DFT results

crystal  space group  system  theory  result
CaLu2O4  Cmcm  -  r2SCAN  K_0 143 GPa
Cu4ZnCdGe2S2Se6  Cm  at 4.5 GPa  CHGNet 0.3.0 (machine-learned potential)  cell volume per atom 20.8 Å³/atom